Computed values

At the r²SCAN level, Pb4TiO6 (Cc) shows a cell volume (Z = 4) of 836.9 Å³.

At the rVV10 level, monoclinic K3SmAs2S8 (C2/c, no. 15) shows a unit cell volume of 1533 Å³ and a number of formula units Z of 4.

According to LDA, rhombohedral InAlS3 (R3c, no. 161) has a conventional cell volume (hexagonal axes) of 566.0 Å³ and a number of atoms in the cell of 30.

At the PET-OMat-S (machine-learned potential) level, In2GaAl3P6 (P3m1) shows a unit cell volume (Z = 1) of 271.6 Å³.

At the PET-OMAD-S (machine-learned potential) level, rhombohedral BaNiF6 (R-3m, no. 166) shows a cell volume V (hexagonal axes) of 321.6 Å³, a number of formula units Z of 3 and a volume per atom of 13.40 Å³.

According to LAK, trigonal Ga3N2P (P31m, no. 157) has a cell volume V of 174.4 Å³, a number of atoms in the cell of 12 and a volume per atom of 14.54 Å³.

According to PET-OMAD-S (machine-learned potential), orthorhombic CsRbHgGeSe4 (I222, no. 23) has a conventional cell volume of 482.8 Å³, a number of formula units Z of 2 and a volume per atom of 30.18 Å³.

According to LDA, cubic Rb4I3F (Pm-3m, no. 221) has a unit-cell volume (8 atoms) of 331.5 Å³.

At the r2SCAN+rVV10 level, PdGa15O17F15 (P2) shows a unit-cell volume (48 atoms) of 514.1 Å³.

According to r²SCAN, orthorhombic TaNbO5 (Pnma, no. 62) has a unit cell volume of 500.4 Å³, a number of atoms in the cell of 28 and a volume per atom of 17.87 Å³.

At the AM05 level, orthorhombic SrAu2Zn2 (Fmmm, no. 69) shows a unit-cell volume of 418.0 Å³ and a number of formula units Z of 4.

According to r²SCAN, orthorhombic ZrIn2 (Pnma, no. 62) has a conventional cell volume (12 atoms) of 268.4 Å³ and a volume per atom of 22.37 Å³.

According to SevenNet-0 (machine-learned potential), orthorhombic BaPdS2 (Imma, no. 74) has a cell volume V (Z = 4) of 371.1 Å³.

According to PBEsol, orthorhombic YGaPSb (Pmm2, no. 25) has a conventional cell volume of 115.3 Å³, a number of formula units Z of 1 and a volume per atom of 28.82 Å³.

According to r2SCAN+SOC, rhombohedral YZrSb2 (R-3m, no. 166) has a cell volume (hexagonal axes) of 325.5 Å³ and a number of atoms in the cell of 12.

According to PBE, sphalerite-type ZnTe has a cell volume V of 239.4 Å³ and a number of atoms in the cell of 8.

At the PBEsol level, rhombohedral NaMoO2 (R-3m, no. 166) shows a cell volume (hexagonal axes, Z = 3) of 122.7 Å³.

At the LDA level, cubic CaAlF6 (Fm-3m, no. 225) shows a unit-cell volume (32 atoms) of 499.6 Å³ and a volume per atom of 15.61 Å³.

According to LDA, monoclinic Cs2AlGaS4 (C2, no. 5) has a unit cell volume of 454.8 Å³ and a number of formula units Z of 2.

At the HSE06 level, monoclinic LiOH·H2O (C2/m, no. 12) shows a unit-cell volume of 184.1 Å³ and a number of atoms in the cell of 24.

At the PBE+D3 level, monoclinic In7AlN7As (Pm, no. 6) shows a unit cell volume (16 atoms) of 264.9 Å³.

According to r²SCAN, Co5Pt (R32) has a volume of the conventional unit cell (hexagonal axes) of 208.8 Å³, a number of formula units Z of 3 and a volume per atom of 11.60 Å³.

At the r²SCAN level, Ti4AuC2S (P-6m2) shows a unit cell volume of 105.4 Å³ and a number of formula units Z of 1.

According to PBEsol, tetragonal In4GaNAs4 (I-4, no. 82) has a unit cell volume (20 atoms) of 479.3 Å³ and a volume per atom of 23.96 Å³.

According to r²SCAN, tetragonal CaMgBi (I4/mmm, no. 139) has a unit cell volume of 338.5 Å³ and a number of formula units Z of 4.

According to PET-MAD-S 1.6 (machine-learned potential), TaNbBi2 (Pmm2) has a volume of the conventional unit cell of 183.2 Å³ and a number of atoms in the cell of 8.

According to r²SCAN, monoclinic Ag2B2SeS3 (C2, no. 5) has a unit cell volume of 268.6 Å³ and a number of formula units Z of 2.

At the r²SCAN level, monoclinic Ta2NbC2N (Cm, no. 8) shows a unit cell volume of 270.2 Å³ and a number of formula units Z of 4.

At the PBE level, hexagonal NbVN2 (P-6m2, no. 187) shows a unit cell volume (Z = 1) of 39.36 Å³ and a volume per atom of 9.840 Å³.

According to PBEsol, tetragonal Cd2SeO (P-4m2, no. 115) has a unit-cell volume (8 atoms) of 167.3 Å³ and a volume per atom of 20.91 Å³.

At the r²SCAN level, rhombohedral Cd2Hg5S7 (R3m, no. 160) shows a cell volume (hexagonal axes) of 1091 Å³ and a number of formula units Z of 3.

According to r2SCAN+rVV10, BaSm2O4 (Pnma) has a cell volume of 459.8 Å³ and a number of formula units Z of 4.